compound  space group  theory  result
MnTaSe₄  No. 12  r2SCAN+rVV10  C11 43.3 GPa; C12 13.4 GPa; C13 25.9 GPa; C22 107 GPa; C23 25.8 GPa; C33 75.6 GPa
ScZrTi2P2  I4mm  r²SCAN  C11 217 GPa; C12 118 GPa; C13 75.4 GPa; C33 287 GPa; C44 97.0 GPa; C66 125 GPa
Ag₃VSe₂S₂  No. 35  r2SCAN+rVV10 and r2SCAN  C44 5.0 GPa; C55 4.1 GPa; C66 17.5 GPa
RbMnF4  P21/c  r2SCAN+U  C46 -3.8 GPa